First-principles data

RuPdP [F-43m, cubic], (110) surface, 9.8 Å film / HSEsol (remark: doubtful: it includes the strain energy of another functional's geometry) / surface energy γ: 1.87 J/m²
MgNi2Cu3 [R-3m, rhombohedral], (0001) surface, 12.5 Å film / MACE-MPA-0 (machine-learned potential) / surface energy γ: 1.03 J/m²
bismuth(III) phosphate (BiPO4) [P31m, trigonal], (20-21) surface / r2SCAN (remark: perhaps lowered by a distortion) / surface energy γ: 0.20 J/m²
Pd4Cu3 [C2/m], (20-3) surface / r2SCAN / surface energy γ: 1.55 J/m²